{"formula": "orthorhombic Cr3C2(001)/monoclinic Ca3V2O8(100)", "xc": "r²SCAN+rVV10", "shortest film–substrate distance [Å]": 1.94, "interface dipole (ID) [eV]": 1.49}
{"formula": "Ru2Si", "sg": "Pnma", "xc": "r²SCAN", "elastic stiffness C44 [GPa]": 133, "elastic stiffness C55 [GPa]": 74.5, "elastic stiffness C66 [GPa]": 140}